Calculated properties

| Crystal | Symmetry | Case | Method | Remark | Result |
|---|---|---|---|---|---|
| Pb2TiBiSe6 | R-3 | - | revTPSS | - | density of states within about 0.2 eV of the Fermi level 0.528 states/eV per atom |
| ScTiPd6 | P4/mmm | - | OFR2 | doubtful | density of states within about 0.2 eV of the Fermi level 0.537 states/eV per atom |
| La2InGe | P4/mmm | - | PBEsol | - | density of states within about 0.2 eV of the Fermi level 0.691 states/eV per atom; mean Fermi velocity 3.629 10⁵ m/s; shear modulus (Hill average) 30.44 GPa; Young's modulus (Hill average) 78.36 GPa; elastic constant C11 99.99 GPa; elastic constant C12 50.41 GPa |
| MgHf2C | P63/mmc | on the lattice of MgTi2C | LDA | - | density of states within about 0.2 eV of the Fermi level 0.754 states/eV per atom |